Calculated properties

1. Y0.375Sc0.625VO4 in I4_1/amd, randomly mixed alloy: hybrid DFT (HSE06) Ec(k ≈ (0, 0, 0.19)) − E_VBM 4.41 eV